Simulation summary

formula; space group; method; remark; TCW [K]
C12H20CoN6O8S2; C2/m; r2SCAN+rVV10; -; -0.62
Co2GaAl; P4/mmm; r²SCAN; -; -206
CsSrMoF6; Imma; r2SCAN+U; -; 12
Cu2MnSiTe4; I-42m; r2SCAN+rVV10; -; -51
K4Cu3O6; C2/m; r²SCAN; -; 103
Ba2Mn2Sb2O; P6_3/mmc; r²SCAN; -; -494
Ra2MnTaO6; I4/mmm; r2SCAN+U; -; -43
Ti2NbO6; P-31m; r²SCAN; -; 303
Ti5In4; I4/mmm; r²SCAN; With all its spins parallel, the crystal lies 4.6 meV per spin above this order in r2SCAN, which is far less than in the model. So its spins don't follow the model, and none of these values can be relied on; -320
TiV6Cr2; C2/m; r²SCAN; -; -262
La2Y3Pd2; C2/m; r²SCAN; -; 86
KNiCl3; P63/mmc; r2SCAN+U; -; -29
K2Ni(CO3)2; R-3m; r2SCAN+U; -; -57
V6CoGe; Pm-3; r²SCAN; -; -125
V14FeRu; P4/mmm; r²SCAN; -; -20
CrSnAsO6; P4_2nm; r2SCAN+U; -; -1.6
Cs2MnSnTe4; Fddd; r2SCAN+rVV10; -; -29
Ba2CaNi3F12; R-3m; r2SCAN+U; -; -39
CaMn2Al9; P6/mmm; r²SCAN; -; 374
TlRu2(P2O7)2; P-1; r²SCAN; -; 8.0
ZnMnSn2O6; R3; r2SCAN+U; -; -7.5
CoNbTe2; P21/c; r²SCAN; -; 223
GaV2S4; Imm2; r²SCAN; -; -173
Nb2FePt; P4/mmm; r²SCAN; -; 276